Calculated properties

C10H8CdN2O2S2 [P21/c] by r2SCAN+rVV10 -> bandgap pressure coefficient αP -148 meV/GPa, computed dE_g/d ln V 2.46 eV, computed slope of the minimum direct gap vs. ln(V/V0) 1.03 eV, modulus of hydrostatic compression 16.7 GPa
intermetallic ZrZn3 [P63/mmc] by r²SCAN -> C11 156 GPa, C12 100 GPa, C13 74.1 GPa, C33 202 GPa, C44 54.9 GPa
AlP(110)/rhombohedral LaAlO3(10-14) heterojunction by r2SCAN+rVV10 with HSE06 band edges -> barrier height for holes going from the film to the substrate 3.29 eV, barrier height for electrons going from the substrate to the film 0.31 eV
bilayer manganite LaMn2O7Sr2 by r2SCAN+U -> lanthanum 5d occupation number per atom 1.1, La 5d-band center vs. EF (occupied states) -4.24 eV, lanthanum 4f occupation number per atom 0.2, La 4f-band center vs. EF (occupied states) -3.24 eV, manganese 3d occupation number per atom 4.9, Mn 3d-band center vs. EF (occupied states) -4.76 eV